{"compound": "Zr7Ba2O16", "space_group": "R-3", "system": "native barium interstitial (Ba_i)", "method": "HSE06", "remark": "further charges may be stable", "(+1/+2) level relative to the valence band maximum [eV]": 4.27, "(+1/+2) level's depth below the conduction band minimum [eV]": 1.16}
{"compound": "α-magnesium sulfate", "system": "zinc at the magnesium position (ZnMg)", "method": "DD-RSH-CAM", "(−2/0) level relative to the valence band maximum [eV]": 9.14, "(−2/0) level's depth below the conduction band minimum [eV]": 1.56}